r²SCAN predicts that corundum-type Mg4Ta2O9 (P-3c1) has a strongest infrared line of 626 cm-1, a strongest infrared line's intensity of 2099 km/mol, a total infrared intensity of 12268 km/mol and a highest polar longitudinal frequency of 809 cm-1.

r2SCAN+rVV10 with HSE06 band edges predicts that the Ta_Mo defect in alpha-MoTe₂ (at the chemical potential limit most favorable to the defect) has a formation energy with Fermi level in mid gap of -0.11 eV.

HSE predicts that CoNa₂O₄Pb (#82) has a calculated least direct gap of 1.22 eV and a calculated band gap with spin-orbit coupling of 0.88 eV.

r2SCAN+rVV10 predicts that Cl₈H₂RbTa (#2) has a mean Bader basin volume (Rb) of 28.9 Å³, a mean Bader basin volume (Ta) of 10.7 Å³, a mean Bader basin volume (H) of 3.7 Å³ and a mean Bader basin volume (Cl) of 31.6 Å³.